DFT results

Within r²SCAN, PrSnH [Cmcm] is found to have a cell volume V (12 atoms) of 245.4 Å³. Within r²SCAN, CsCl-type thallium bromide is found to have a cell volume V of 63.84 Å³ and a number of atoms in the cell of 2. titanium phosphide [F4̄3m] was studied in r²SCAN, where its cell volume V (Z = 4) equals 169.8 Å³. RhAg [P-3m1] was studied in GGA-PBEsol, where its cell volume V (Z = 2) equals 60.14 Å³ and its volume per atom equals 15.03 Å³. rock-salt cadmium oxide was studied in GGA-PBEsol, where its cell volume V equals 103.2 Å³ and its number of atoms in the cell equals 8. ScTi₉N₉ [P1̄] was studied in r²SCAN, where its cell volume V equals 192.5 Å³ and its number of formula units Z equals 1. Sc₄In₃N₇ [R3m] was studied in GGA-PBE, where its cell volume V (hexagonal axes, Z = 3) equals 511.3 Å³. diamond-cubic Ge [Fd-3m] was studied in LDA, where its cell volume V (8 atoms) equals 182.3 Å³ and its volume per atom equals 22.79 Å³. Within GGA-PBEsol, CaMgNi4 [F-43m] is found to have a cell volume V of 329.5 Å³, a number of formula units Z of 4 and a volume per atom of 13.73 Å³. Zn₂SiTe₄ [I4̄2m] was studied in r²SCAN, where its cell volume V equals 427.3 Å³ and its number of formula units Z equals 2. SiGe [Pnnm] was studied in GFN1-xTB (tight binding), where its cell volume V (8 atoms) equals 185.5 Å³. Ti₂HfC₃ [Immm] was studied in r2SCAN+SOC, where its cell volume V equals 131.5 Å³, its number of formula units Z equals 2 and its volume per atom equals 10.96 Å³. Within r²SCAN, NaLiZnS₂ [P3m1] is found to have a cell volume V of 90.61 Å³, a number of atoms in the cell of 5 and a volume per atom of 18.12 Å³. Mg₄PdCu₂ [R3̄m] was studied in PET-OMat-S (machine-learned potential), where its cell volume V (hexagonal axes, 21 atoms) equals 368.5 Å³ and its volume per atom equals 17.55 Å³. Within r²SCAN, Co₂NbGe [Fm3̄m] is found to have a cell volume V of 209.4 Å³ and a number of atoms in the cell of 16. Nb3Al2N [P4132] was studied in r²SCAN, where its cell volume V equals 348.2 Å³, its number of atoms in the cell equals 24 and its volume per atom equals 14.51 Å³.